First-principles data

With r2SCAN meta-GGA, we obtain for NdAl2Ge2 (P-3m1, No. 164) a formation energy from the elements of -0.5 eV per atom.
Calculations on Tl2Cu2SnTe4 (Ibam, No. 72) with r2SCAN+rVV10 yield a formation energy from the elements of -0.2 eV per atom.